strontium vanadium oxide (SrVO$_{3}$) in P4/mbm, No. 127 was studied in r2SCAN+U, where its electric field gradient V$_{zz}$ at Sr equals 1.75 ×10²¹ V/m², its Sr quadrupolar asymmetry parameter η$_{Q}$ equals 0.00, its absolute value of the nuclear quadrupole coupling constant of strontium equals 12.9 MHz, its highest-frequency Sr NQR line equals 2.15 MHz, its electric field gradient V$_{zz}$ at V equals -3.04 ×10²¹ V/m² and its V quadrupolar asymmetry parameter η$_{Q}$ equals 0.50.
barium copper silicide (BaCu$_{5}$Si$_{2}$) in Immm, No. 71 was studied in r2SCAN meta-GGA, where its electric field gradient V$_{zz}$ at Ba equals -11.1 ×10²¹ V/m², its Ba quadrupolar asymmetry parameter η$_{Q}$ equals 0.16, its absolute value of the nuclear quadrupole coupling constant of barium equals 63.4 MHz, its highest-frequency Ba NQR line equals 31.8 MHz, its electric field gradient V$_{zz}$ at Si equals -1.10 ×10²¹ V/m² and its Si quadrupolar asymmetry parameter η$_{Q}$ equals 0.17.
SrCu$_{3}$Zn intermetallic in Imma, No. 74 was studied in r2SCAN meta-GGA, where its volume equals 19 Å3/atom.
Within r2SCAN meta-GGA, KHoP$_{4}$O$_{12}$ in C2/c, No. 15 is found to have an electron density-of-states effective mass of 0.52 m0, a N$_{C}$ (300 K) of 9.3e+18 per cm³, a CB1–CB2 separation of 0.71 eV, a m$_{h}$* of 9.0 m0, a hole density-of-states effective mass of 11 m0 and a VB effective density of states at 300 K of 9.6e+20 per cm³.
Within r2SCAN meta-GGA, half-Heusler TiIrAs in F-43m (remark: signs depend on the cell's orientation) is found to have an optical-phonon contribution to the Pockels tensor element r$_{41}$ of -1.19 pm/V.
C32H30Mn2N2O10 in P-1 was studied in r2SCAN+rVV10 shifted to the HSE06 gap, where its zero-frequency electronic refractive index equals 1.74, its optical permittivity ε$_{opt}$ equals 3.02, its 589 nm refractive index equals 1.78, its optical anisotropy Δn in the long-wavelength limit equals 0.315, its Δn(589 nm) equals 0.369 and its optical absorption edge at 1 μm⁻¹ (direct transitions only) equals 2.63 eV.
substitutional S on Ge or Si sites at the Si$_{0.5}$Ge$_{0.5}$/Ge(001) interface (areal density 1.55 × 10¹⁴ cm⁻²) was studied in HSE06 hybrid DFT (remark: the alloy is an ordered stand-in), where its energy of the substitutional solute deep inside the Ge region, relative to the primary interface site equals 0.24 eV, its energy change on moving from the main interface site to an interstitial site in the interface equals -0.19 eV, its E(Ge site, 1st atomic layer of Si$_{0.5}$Ge$_{0.5}$) − E(main interface site) equals 0.02 eV, its energy at the Ge site in the second atomic layer of Si$_{0.5}$Ge$_{0.5}$ relative to the main interface site equals 0.00 eV and its relative energy (Ge site in bulk-like Si$_{0.5}$Ge$_{0.5}$ vs. main interface site) equals -0.03 eV.
AlIn3Ge2S2 in C2 was studied in evGW@r2SCAN, where its calculated band gap equals 1.2 eV.